{"compound": "Ba₃Zr₂Se₇(001) surface", "space_group": "I4/mmm", "system": "Se termination above Ba, from the bulk band edges", "method": "HSE06", "surface ionisation energy [eV]": 4.5}
{"compound": "Zr₂AgAl₃", "space_group": "R3̄m", "method": "r2SCAN", "volume [A^3/atom]": 18}
{"compound": "Cu2Au4Zn", "space_group": "I4/mmm", "method": "r2SCAN", "unscreened plasma frequency [eV]": 6.51, "root-mean-square Fermi velocity [×10⁵ m/s]": 10.2, "ρλ [×10⁻¹⁶ Ω m²]": 12.9, "minimum plasma frequency [eV]": 5.82, "max. plasma freq. [eV]": 6.83, "resistivity scaling figure of merit ρλ for the best axis [×10⁻¹⁶ Ω m²]": 11.9}
{"compound": "Zr₄NbZn₃", "space_group": "P4/mmm", "method": "r2SCAN", "real part of the dielectric constant at a wavelength of 633 nm": 4.2, "imaginary part of the relative permittivity at 633 nm": 22}